NaMnScF$_6$ (space group P4$_2$nm); r2SCAN+U; basal-plane hole effective mass: 6.4 mₑ
KSn2(PO4)3 (space group R-3); r2SCAN meta-GGA; basal-plane hole effective mass: 22 mₑ; c-axis hole mass m$_h$,c: 16 mₑ
Rb$_2$VI$_4$Cl$_2$ (space group C2/m); r2SCAN+U+rVV10; effective mass of holes in the b direction: 0.58 mₑ; c-axis hole mass m$_h$,c: 0.68 mₑ; hole effective mass perpendicular to the bc plane: 7.0 mₑ
BaGeS$_2$ (space group Pmc2$_1$); r2SCAN+rVV10; hole effective mass along [100]: 0.35 mₑ; c-axis hole mass m$_h$,c: 1.2 mₑ; effective mass of holes in the b direction: 1.6 mₑ
BaZn$_2$V$_2$O$_8$ (space group R$\bar{3}$); r2SCAN meta-GGA; basal-plane hole effective mass: 1.9 mₑ
Mg$_9$V$_{10}$O$_{24}$ (space group P$\bar{1}$); r2SCAN+U; hole effective mass along [1$\bar{1}$0]: 4.0 mₑ
calcium phosphide (Ca$_3$P$_2$) (space group C2/m); r2SCAN+rVV10; effective hole mass 15° away from the [10$\bar{1}$] direction: 0.61 mₑ; effective mass of holes in the b direction: 5.0 mₑ; effective hole mass 11° away from the [101] direction: 7.1 mₑ
Pd$_2$As$_2$O$_7$ (space group C2/m); r2SCAN meta-GGA; effective mass of holes in the b direction: 3.8 mₑ; effective hole mass along the ab-plane normal: 5.0 mₑ; hole effective mass along [100]: 6.9 mₑ
NaTl$_2$AgI$_4$ (space group P2/m); r2SCAN+rVV10; hole mass 5° off the ab-plane normal: 0.41 mₑ; hole mass 5° off the a-axis: 1.7 mₑ; effective mass of holes in the b direction: 1.8 mₑ
C$_{17}$H$_{16}$N$_2$O$_4$ (space group P$\bar{1}$); r2SCAN+rVV10; hole effective mass along [100]: 4.8 mₑ; m$_h$* (21° from b): 45 mₑ
CdZnTe2 (space group I-42d); r2SCAN+rVV10; basal-plane hole effective mass: 0.54 mₑ; c-axis hole mass m$_h$,c: 0.53 mₑ
LiAgSc$_2$Se$_4$ (space group P2/m); r2SCAN meta-GGA; hole mass 13° off the a-axis: 0.23 mₑ; effective mass of holes in the b direction: 0.54 mₑ; hole mass 13° off the ab-plane normal: 1.1 mₑ